DFT results

Task: estimate the PET-OMAD-S (machine-learned potential) result for cubic ScPtSn (space group F4̄3m).
Answer: conventional cell volume (12 atoms) 254.2 Å³

Q: What does DFT (r2SCAN) give for orthorhombic SrFeHf₂N₄ (space group Cmcm)?
A: The conventional cell volume (32 atoms) is 409.6 Å³.

Q: What does DFT (PBEsol) give for rhombohedral Li₂TaNbO₆ (space group R3̄)?
A: The conventional cell volume (hexagonal axes) is 320.7 Å³ and the number of formula units Z is 3.

Q: What does BEEF-vdW give for tetragonal NbV₄Pd₅ (space group P4/mmm)?
A: The conventional cell volume (10 atoms) is 148.2 Å³ and the volume per atom is 14.82 Å³.

Q: What does PET-OMat-S (machine-learned potential) give for SiGe3O8 (space group Immm)?
A: The conventional cell volume is 223.7 Å³ and the number of formula units Z is 2.

Task: estimate the DFT (r2SCAN) result for tetragonal Fe₄GaAl₃ (space group I4/mmm).
Answer: conventional cell volume 204.3 Å³ and number of formula units Z 2

Q: What does DFT (r2SCAN) give for cubic MgAu₂Ga (space group Fm3̄m)?
A: The conventional cell volume is 271.2 Å³, the number of formula units Z is 4 and the volume per atom is 16.95 Å³.

Q: What does PET-OMAD-S (machine-learned potential) give for orthorhombic Ti₃Cu₄Si₄ (space group Immm)?
A: The conventional cell volume is 293.8 Å³ and the number of formula units Z is 2.

Q: What does DFT (PBEsol) give for orthorhombic Ga2Se3 (space group Imm2)?
A: The conventional cell volume is 243.5 Å³, the number of formula units Z is 2 and the volume per atom is 24.35 Å³.

Q: What does DFT (PBEsol) give for monoclinic InAl₃AsPSb₂ (space group Cm)?
A: The conventional cell volume is 421.5 Å³ and the number of formula units Z is 2.

Task: estimate the DFT (r2SCAN) result for BaSi2 (space group P4332).
Answer: conventional cell volume (12 atoms) 305.7 Å³ and volume per atom 25.47 Å³

Task: estimate the PET-OMAD-S (machine-learned potential) result for TiSi2O6 (space group C2).
Answer: conventional cell volume (18 atoms) 268.0 Å³

Q: What does MACE-MPA-0 (machine-learned potential) give for triclinic Na₂Ga₂SiGe₃O₁₂ (space group P1)?
A: The conventional cell volume is 234.6 Å³ and the number of atoms in the cell is 20.

Q: What does hybrid DFT (HSE06) give for orthorhombic Sc₃SiTeSe (space group Imm2)?
A: The conventional cell volume is 263.9 Å³, the number of atoms in the cell is 12 and the volume per atom is 22.00 Å³.

Task: estimate the DFT (r2SCAN) result for CdZnGeO4 (space group Pmc21).
Answer: conventional cell volume 164.5 Å³, number of formula units Z 2 and volume per atom 11.75 Å³

Q: What does DFT (r2SCAN) give for tetragonal Mg₄Hg (space group I4/m)?
A: The conventional cell volume is 213.5 Å³, the number of formula units Z is 2 and the volume per atom is 21.35 Å³.